According to WC, NbV3Au3 (P6mm) (remark: not the ground state; doubtful: it includes the strain energy of another functional's geometry) has an energy of mixing from Nb4Au3 and V4Au3 in the P6/mmm structure of 51.72 meV/atom.